DFT results

According to PBEsol+DMFT, B2 ruthenium monosilicide (RuSi) has a linear specific heat coefficient γ of 0.630 mJ/(mol K²).
According to PBEsol+DMFT, a (10-10)-oriented surface of PdPtSb2 (P-3m1) (3.6 Å film) has a linear specific heat coefficient γ of 10.504 mJ/(mol K²).
According to r2SCAN+rVV10, a-Al0.77Zr0.23O1.615 (remark: a learned potential made the glass) has a vibrational entropy at 300 K of 1.73 k_B per atom and a ZPVE of 85.3 meV per atom.
At the DFT (r2SCAN) level, Sc3MnCo8 (R3m) shows an E above hull of 3 meV per atom, a cohesive energy of the solid of 4.68 eV/atom, a density of states at the Fermi energy of 1.06 per eV per atom, an unenhanced Sommerfeld coefficient γ of 29.9 mJ/(mol K²) and a ρ_calc of 6.85 g/cc.
According to r2SCAN+rVV10, PbIF (lead fluoroiodide) (P4/nmm) has a Cv(50 K) of 39.6 J/(mol K), a Cv(100 K) of 58.8 J/(mol K), a Cv(200 K) of 69.9 J/(mol K), a Cv(298 K) of 72.3 J/(mol K), a Cv(600 K) of 74.1 J/(mol K) and a Cv(1000 K) of 74.7 J/(mol K).
According to PBEsol+DMFT, Ta6NiPt3 (Amm2) has a linear specific heat coefficient γ of 16.67 mJ/(mol K²).
At the DFT (r2SCAN) level, Mg3IrAg2In3 (P-62m) shows an E above hull of 34 meV per atom, a cohesive energy of the solid of 3.02 eV/atom, a density of states at the Fermi energy of 0.29 per eV per atom, an unenhanced Sommerfeld coefficient γ of 6.03 mJ/(mol K²), a ρ_calc of 7.87 g/cc and a ΔHf (incl. SOC) of -0.216 eV/atom.
At the DFT (r2SCAN) level, TaGeSb (P4/nmm) shows an E above hull of 16 meV per atom, a cohesive energy of the solid of 5.00 eV/atom, a density of states at the Fermi energy of 0.29 per eV per atom, an unenhanced Sommerfeld coefficient γ of 2.01 mJ/(mol K²), a ρ_calc of 10.9 g/cc and a ΔHf (incl. SOC) of -0.204 eV/atom.
At the DFT (r2SCAN) level, RuRh (P-3m1) shows an E above hull of 0.0 meV per atom, a cohesive energy of the solid of 5.88 eV/atom, a density of states at the Fermi energy of 1.02 per eV per atom, an unenhanced Sommerfeld coefficient γ of 4.82 mJ/(mol K²) and a ρ_calc of 12.43 g/cc.
At the DFT (r2SCAN) level, Ti3VN4 (Pm-3m) shows a specific heat c at T = 300 K of 0.604 J g⁻¹ K⁻¹ and an electronic contribution to the heat capacity of 1.6 J/(mol K).
At the r2SCAN+rVV10 level, a-Ge20S25Se25Te30 (remark: a learned potential made the glass) shows a vibrational entropy at 300 K of 4.88 k_B per atom and a ZPVE of 29.6 meV per atom.
According to DFT (r2SCAN), AgTaO3 (R-3) has a Cv(50 K) of 29.5 J/(mol K), a Cv(100 K) of 52.5 J/(mol K), a Cv(200 K) of 82.0 J/(mol K), a Cv(298 K) of 98.5 J/(mol K), a Cv(600 K) of 116.5 J/(mol K) and a Cv(1000 K) of 121.5 J/(mol K).